Computed values

Calculations on BeSnN$_2$ in I-42d with r2SCAN yield a powder SHG coefficient of 1.20 pm/V, a maximum SHG coefficient d for parallel pump and harmonic polarizations of 1.64 pm/V and a nonlinear optical Miller delta δ$_M$ of 0.009 pm/V. Calculations on MgInGaO$_4$ in R3m with r2SCAN yield a powder SHG coefficient of 1.13 pm/V, a maximum SHG coefficient d for parallel pump and harmonic polarizations of 1.39 pm/V and a nonlinear optical Miller delta δ$_M$ of 0.059 pm/V.